Cr2Pt6B (Fm-3m) by r2SCAN → cell volume V (36 atoms) 521.3 Å³
Nb2VAuN (P4/mmm) by r2SCAN → unit cell volume (5 atoms) 72.50 Å³
MgCu2GeO4 (I-4) by LDA → unit cell volume (16 atoms) 182.3 Å³
Bi2Te3 (bismuth telluride) (R-3m) by PBE+D3 → unit-cell volume (hexagonal axes, 15 atoms) 517.1 Å³, volume per atom 34.48 Å³
Li2MgZnP2 (P-4m2) by r2SCANh → unit cell volume (6 atoms) 100.0 Å³
MgZnSi2O6 (C2/c) by r2SCAN → unit-cell volume 434.3 Å³, number of formula units Z 4
La2ThScNi4 (P21/m) by r2SCAN → unit cell volume (16 atoms) 335.0 Å³
CdI2-type silicon disulfide (P-3m1) by r2SCAN+D3(BJ) → volume of the conventional unit cell (3 atoms) 54.12 Å³, volume per atom 18.04 Å³
PtVMoS6 (Cm) by r2SCAN+rVV10 → cell volume 320.3 Å³, number of atoms in the cell 18
hexagonal chromium disilicide by PBEsol → volume of the conventional unit cell (Z = 3) 104.5 Å³
TiGaAl (P-6m2) by PET-OMAD-S (machine-learned potential) → volume of the unit cell (Z = 1) 46.34 Å³
Ca8Ni3Pb (Pm) by r2SCAN → conventional cell volume 374.6 Å³, number of formula units Z 1
Ti2TeCl4 (C2/c) by r2SCAN+U+rVV10 → unit cell volume 737.2 Å³, number of formula units Z 4, volume per atom 26.33 Å³
SrMgF4 (strontium magnesium fluoride) (P21) by r2SCAN → volume of the conventional unit cell (72 atoms) 951.1 Å³
tellurium-I by vdW-DF-cx → unit cell volume (3 atoms) 97.02 Å³
Sr2ZrHfO6 (P4/mmm) by MACE-MPA-0 (machine-learned potential) → unit-cell volume (10 atoms) 144.9 Å³
SrTl2Ga2 (I4/mmm) by r2SCAN → unit cell volume (Z = 2) 263.1 Å³, volume per atom 26.31 Å³
SiTe3 (P4/mmm) by r2SCAN → unit-cell volume (4 atoms) 116.3 Å³
TiO2 (P3221) by PET-MAD-S 1.6 (machine-learned potential) → cell volume V 177.7 Å³, number of atoms in the cell 9
BiSb3S2Te4 (Cm) by SevenNet-l3i5+D3(BJ) (machine-learned potential) → unit cell volume (Z = 2) 578.0 Å³
In3AlP2Sb2 (Pm) by r2SCAN → volume of the unit cell 230.1 Å³, number of atoms in the cell 8
CsBaAs2P5 (P21) by PBEsol → volume of the conventional unit cell 554.9 Å³, number of formula units Z 2
Ba2PbTiO6 (Pc) by r2SCAN → unit cell volume (Z = 6) 862.2 Å³
CaMgF4 (P2/c) by r2SCAN → unit cell volume 147.4 Å³, number of formula units Z 2